{"formula": "cadmium cyanamide", "sg": "R3̄m, #166", "xc": "optB86b-vdW", "magnetic moment [μB per formula unit]": 0.00}
{"formula": "Zn₂AuLi", "sg": "Fm3̄m, #225", "xc": "r2SCAN", "magnetic moment [μB per formula unit]": 0.00}